A substitutional Co impurity at the Ge site (Co_{Ge}) in L12 Mn3Ge in #221 (1 out of 8) was studied in DFT-r2SCAN, where its lattice constant a equals 3.793 Å, its mean distance from the doped site to its 12 nearest neighbours equals 2.637 Å and its change in volume per atom equals 0.948 %.

Within r²SCAN+U, CsTl2UBr6 in P21/c is found to have a calculated band gap of 2.23 eV.

Within SOGGA, Hf2S in #194 ([0001]–[11-20] shear strain: +0.75%) is found to have a calculated band gap of 0.00 eV.

Within r²SCAN, with HSE06's ε∞, GaMoO4 in I41md is found to have a static dielectric constant of 25.5.

Within DFT-r2SCAN, Sr3TeO6 in #148 is found to have an electron mass (in the ab plane) of 0.48 m_e and an electron mass (along c) of 0.46 m_e.

Pb4Hf2Nb2O13 in #1 was studied in DFT-r2SCAN, where its energy above hull equals 0.0 meV/atom, its cohesive energy equals 6.11 eV/atom, its density equals 8.45 g/cm³ and its formation energy with spin-orbit coupling equals -2.534 eV/atom.

Within DFT-r2SCAN, YPd7Sn2 in I4/mmm is found to have a mean Bader charge (Y) of 1.75 e, a mean Bader charge (Pd) of -0.47 e and a mean Bader charge (Sn) of 0.76 e.

Within HSE12s, BaMgB2O5 in #5 is found to have an elastic Debye temperature of 390.3 K.

Within r²SCAN+rVV10 with HSE06 band edges, a substitutional W impurity at the Nb site (W_{Nb}) in K3NbSe4 in #62 is found to have a unpaired electrons (charge +1) of 0.00, a unpaired electrons (charge 0) of 1 and a unpaired electrons (charge -1) of 2.

Within r²SCAN+rVV10, AgInSiSe4 in #82 is found to have a rms displacement at 298 K (Ag, c) of 0.163 Å, a rms displacement at 298 K (Ag, perpendicular to c) of 0.153 Å, a rms displacement at 298 K (In, c) of 0.114 Å, a rms displacement at 298 K (In, perpendicular to c) of 0.120 Å, a rms displacement at 298 K (Si, c) of 0.101 Å and a rms displacement at 298 K (Si, perpendicular to c) of 0.100 Å.

Within DFT-HSE06, the (10-10) surface plane of LiEu4(CN2)3I3 in #194 (terminated by I over 2 Eu, from the bulk band edges) is found to have a surface ionization energy of 3.13 eV.

orthorhombic Pd3B(010) deposited on hexagonal Ru(10-11), fit 2 was studied in r²SCAN+rVV10, where its work of separation equals 3.96 J/m², its shortest distance across equals 2.64 Å and its contact potential equals -0.648 eV.